Calculated properties

Within r2SCAN+U, trigonal Ni4Co2O5(O2) (P-3m1) is found to have a volume of the unit cell of 122.3 Å³, a number of atoms in the cell of 13 and a volume per atom of 9.410 Å³. Within hybrid DFT (HSE06), monoclinic HfTi3V6Mo4 (Cm) is found to have a unit cell volume of 420.6 Å³ and a number of formula units Z of 2.